First-principles data

Q: What does r²SCAN give for hexagonal Laves phase Ru₂Sc?
A: The 50 K vibrational entropy is 8.4 J/(mol K), the 100 K vibrational entropy is 32.1 J/(mol K), the 200 K vibrational entropy is 72.3 J/(mol K), the 298 K vibrational entropy is 99.9 J/(mol K), the 600 K vibrational entropy is 150.6 J/(mol K) and the 1000 K vibrational entropy is 188.4 J/(mol K).

Task: estimate the r²SCAN result for Na3BiO4 (space group P2/c).
Answer: 50 K vibrational entropy 12.0 J/(mol K), 100 K vibrational entropy 45.6 J/(mol K), 200 K vibrational entropy 120.8 J/(mol K), 298 K vibrational entropy 182.4 J/(mol K), 600 K vibrational entropy 308.8 J/(mol K) and 1000 K vibrational entropy 407.2 J/(mol K)

Q: What does r²SCAN give for monoclinic ZnP₂S₆ (space group C2/c)?
A: The 50 K vibrational entropy is 27.0 J/(mol K), the 100 K vibrational entropy is 79.2 J/(mol K), the 200 K vibrational entropy is 171.9 J/(mol K), the 298 K vibrational entropy is 243.0 J/(mol K), the 600 K vibrational entropy is 385.2 J/(mol K) and the 1000 K vibrational entropy is 496.8 J/(mol K).

Q: What does r²SCAN give for monoclinic Bi₂W₃O₁₆Te₂ (space group C2/c)?
A: The 50 K vibrational entropy is 58 J/(mol K), the 100 K vibrational entropy is 161 J/(mol K), the 200 K vibrational entropy is 356 J/(mol K), the 298 K vibrational entropy is 518 J/(mol K), the 600 K vibrational entropy is 858 J/(mol K) and the 1000 K vibrational entropy is 1136 J/(mol K).

Task: estimate the r²SCAN+U result for Sr2NiWO6 (space group I4/m).
Answer: 50 K vibrational entropy 18 J/(mol K), 100 K vibrational entropy 64 J/(mol K), 200 K vibrational entropy 155 J/(mol K), 298 K vibrational entropy 228 J/(mol K), 600 K vibrational entropy 381 J/(mol K) and 1000 K vibrational entropy 503 J/(mol K)

Task: estimate the r²SCAN+rVV10 result for rhombohedral C₉H₆N₁₂S₄Zn₄ (space group R3m).
Answer: 50 K vibrational entropy 70 J/(mol K), 100 K vibrational entropy 196 J/(mol K), 200 K vibrational entropy 410 J/(mol K), 298 K vibrational entropy 578 J/(mol K), 600 K vibrational entropy 966 J/(mol K) and 1000 K vibrational entropy 1326 J/(mol K)

Task: estimate the r²SCAN result for rhombohedral BiCaO₃ (space group R3).
Answer: 50 K vibrational entropy 10.0 J/(mol K), 100 K vibrational entropy 32.5 J/(mol K), 200 K vibrational entropy 79.0 J/(mol K), 298 K vibrational entropy 117.0 J/(mol K), 600 K vibrational entropy 195.5 J/(mol K) and 1000 K vibrational entropy 257.5 J/(mol K)

Q: What does r²SCAN give for KCr3S5 (space group C2/m)?
A: The 50 K vibrational entropy is 13.5 J/(mol K), the 100 K vibrational entropy is 58.5 J/(mol K), the 200 K vibrational entropy is 155.7 J/(mol K), the 298 K vibrational entropy is 230.4 J/(mol K), the 600 K vibrational entropy is 378.0 J/(mol K) and the 1000 K vibrational entropy is 490.5 J/(mol K).